Calculated properties

Calculations on BaLa3Mg4 (space group Pmmm) with r²SCAN yield a mean Bader charge (Ba) of 0.78 e, a mean Bader charge (La) of 0.68 e and a mean Bader charge (Mg) of -0.71 e.
Calculations on the (110) surface of palladium(II) selenide (PdSe) (space group P42/m) with r²SCAN yield a work function of 5.47 eV.
Calculations on Ta5Nb (space group Cmmm) with r²SCAN yield a field gradient Vzz (Nb) of 0.77 ×10²¹ V/m², a field gradient's asymmetry (Nb) of 0.10, a quadrupole coupling size (Nb) of 5.98 MHz and a highest NQR line (Nb) of 0.996 MHz.
With r²SCAN+rVV10, we obtain for Ba2NiP (space group Imm2) a net moment of 0.25 μB per atom.
With r²SCAN shifted to the HSE06 gap, we obtain for Li3Ir2H9 (space group P63/mmc) a refractive index at long wavelengths of 2.16, an electronic permittivity of 4.65, a refractive index at 589 nm of 2.26, a birefringence at long wavelengths of 0.253, a birefringence at 589 nm of 0.252 and a Abbe number of 13.
With r²SCAN, we obtain for Nb2IrAu (space group P4/mmm) a states at the Fermi level per eV per atom of its element (Nb 4d) of 0.90, a states at the Fermi level per eV per atom of its element (Ir 5d) of 0.33 and a states at the Fermi level per eV per atom of its element (Au 5d) of 0.13.
Calculations on YTiRuO6 (space group C2/m) with HSE06 yield a static permittivity of 30.9.
With r²SCAN+rVV10, we obtain for a Zr3AlN (021) (Cmcm)/HfS3 (001) (P21/m) junction (remark: this method failed a lab check: work of separation) a work of separation of 3.31 J/m².